Calculated properties

BaSbO3 in R-3, -2.25% biaxial strain in the (11-20) plane, other dimensions held by SevenNet-0 (machine-learned potential) → lowest optical phonon at the zone centre (negative if imaginary) 47.29 cm⁻¹
fluorite ceria, under biaxial strain of +0.5% in the (111) plane by r2SCAN → lowest optical phonon at the zone centre (negative if imaginary) 265.8 cm⁻¹, mean lattice thermal conductivity at 300 K 13.42 W/(m K), lattice thermal conductivity across the c axis at 300 K 13.22 W/(m K), lattice thermal conductivity along the c axis at 300 K 13.80 W/(m K), mean lattice thermal conductivity at 300 K with a single isotope of each element 13.44 W/(m K) [experimental value: unstrained CeO2 (Fm-3m): thermal conductivity 11.7 W/(m K) (320 K), thermal conductivity 11.5 W/(m K) (ceramic, 310.9 K, bulk density 6.20 g/cm3), thermal conductivity 11.5 W/(m K) (ceramic, 311 K, bulk density 6.20 g/cm3, not fully dense)]
Ni2SrSi2 in I4/mmm, under biaxial strain of -1.2% in the (001) plane by r2SCAN → lowest optical phonon at the zone centre (negative if imaginary) 129.2 cm⁻¹
CdScLaZn in I-4m2, at the lattice parameters of MgLaScCd by HSE06 → lowest optical phonon at the zone centre (negative if imaginary) 79.05 cm⁻¹
Ba3PtO4 in I4/mmm, +1% biaxial strain in the (001) plane by r2SCAN → lowest optical phonon at the zone centre (negative if imaginary) 36.53 cm⁻¹, mean electronic relative permittivity 4.994, long-wavelength refractive index (mean over directions) 2.235, birefringence (extraordinary less ordinary index) -0.209
Y3SiC in Pm-3m by PBEsol → lowest optical phonon at the zone centre (negative if imaginary) 128.2 cm⁻¹
TaNb2 in C2/m, [100] axis strained uniaxially by +1% by MACE-MPA-0 (machine-learned potential) → lowest optical phonon at the zone centre (negative if imaginary) 137.3 cm⁻¹
Cs2SeI4 in I4/mmm by r²SCAN+D4 → lowest optical phonon at the zone centre (negative if imaginary) 13.27 cm⁻¹, mean electronic relative permittivity 3.691, long-wavelength refractive index (mean over directions) 1.921
TiSn in P63/mmc by PET-OMAD-S (machine-learned potential) → lowest optical phonon at the zone centre (negative if imaginary) 71.41 cm⁻¹
HfTeSe in C2/m, +0.75% biaxial strain in the (100) plane by rVV10 → lowest optical phonon at the zone centre (negative if imaginary) 51.08 cm⁻¹
MgHg2TeSSe in P21 by PET-MAD-S 1.6 (machine-learned potential) → lowest optical phonon at the zone centre (negative if imaginary) 21.82 cm⁻¹
InAgAu2Sb in P3m1 by HSE06 (remark: doubtful: it relaxed to a cell whose proportions differ from the given one's by over 8%) → lowest optical phonon at the zone centre (negative if imaginary) 45.19 cm⁻¹
LiSrAs in P-6m2 by r2SCAN → lowest optical phonon at the zone centre (negative if imaginary) 97.58 cm⁻¹
C5H4N2O2 in P21/m, at 2 GPa by HSE06+D3(BJ) → lowest optical phonon at the zone centre (negative if imaginary) 51.01 cm⁻¹
NaAgF6 in R-3m, at 1.5 GPa by PBEsol → lowest optical phonon at the zone centre (negative if imaginary) -64.35 cm⁻¹
SeO2 in Pmc21 by HSE06+D3 → lowest optical phonon at the zone centre (negative if imaginary) 34.74 cm⁻¹
NbMo2Ge2 in P4/mbm by PBEsol → lowest optical phonon at the zone centre (negative if imaginary) -66.29 cm⁻¹
Ag2GaBSSe3 in P1 by PBEsol → lowest optical phonon at the zone centre (negative if imaginary) 36.43 cm⁻¹
CdLuAlSe3Te in P1 by PBEsol → lowest optical phonon at the zone centre (negative if imaginary) 41.52 cm⁻¹, mean electronic relative permittivity 6.733, long-wavelength refractive index (mean over directions) 2.595
stannite Cu2ZnSiTe4 in I-42m, at 3 GPa by PBEsol → lowest optical phonon at the zone centre (negative if imaginary) 46.41 cm⁻¹
ScLuTe2BrCl in Pmm2, under biaxial strain of +1.5% in the (001) plane by HSE06+D3 → lowest optical phonon at the zone centre (negative if imaginary) 49.33 cm⁻¹
Al2PtRh in Cmmm, at the lattice parameters of RhNiAl2 by MACE-MPA-0 (machine-learned potential) → lowest optical phonon at the zone centre (negative if imaginary) 129.9 cm⁻¹
HgNi2Sc3 in P4/mmm, at the lattice parameters of Sc3Ni2Zn by SevenNet-l3i5 (machine-learned potential) → lowest optical phonon at the zone centre (negative if imaginary) 60.23 cm⁻¹
GeSi5C2 in Pmm2 by HSE06 → lowest optical phonon at the zone centre (negative if imaginary) 103.1 cm⁻¹
L12 InNi3, [001] axis strained uniaxially by +1.2% by HSE06 → lowest optical phonon at the zone centre (negative if imaginary) 143.8 cm⁻¹
AlB2-type ZrB2 in P6/mmm, +3% shear strain between [0001] and [1-100] by HISS → lowest optical phonon at the zone centre (negative if imaginary) 457.1 cm⁻¹
Sn5S2Se2Te in R3m, -2.4% biaxial strain in the (10-10) plane by PBEsol → lowest optical phonon at the zone centre (negative if imaginary) 16.77 cm⁻¹
B6Si in R-3m by HISS → lowest optical phonon at the zone centre (negative if imaginary) 257.8 cm⁻¹
Zn4HgSSe4 in I-4m2 by PET-OMAD-S+D3(BJ) (machine-learned potential) → lowest optical phonon at the zone centre (negative if imaginary) 21.06 cm⁻¹
GaIn6AlN8 in P3m1 by PET-OMAD-S (machine-learned potential) → lowest optical phonon at the zone centre (negative if imaginary) 37.02 cm⁻¹, mean lattice thermal conductivity at 300 K 43.33 W/(m K), lattice thermal conductivity across the c axis at 300 K 50.78 W/(m K), lattice thermal conductivity along the c axis at 300 K 28.43 W/(m K), mean lattice thermal conductivity at 300 K with a single isotope of each element 43.81 W/(m K)
ZrPtCuSn in F-43m by PBEsol → lowest optical phonon at the zone centre (negative if imaginary) 94.51 cm⁻¹
K2AuF in R-3m by PBEsol → lowest optical phonon at the zone centre (negative if imaginary) 69.57 cm⁻¹